Compound	Symmetry	Method	Reflectivity for light of wavelength 450 nm [%]	Reflectivity for light of wavelength 550 nm [%]	Reflectivity for light of wavelength 633 nm [%]	Reflectivity for light of wavelength 650 nm [%]
Au2PdSb6	No. 162	r2SCAN+rVV10	69	71	68	68